{"formula": "Sc2Te2Se", "sg": "Fddd", "xc": "r²SCAN+rVV10", "cell volume V [Å³]": 2212, "number of atoms in the cell": 80}
{"formula": "Ba2Zn2GeSn", "sg": "P-6m2", "xc": "r2SCAN meta-GGA", "unit cell volume [Å³]": 178.5, "number of formula units Z": 1}